Computed values

* CaYNiH5 (Imm2): r2SCAN volume of the conventional unit cell (16 atoms) 159.2 Å³, volume per atom 9.950 Å³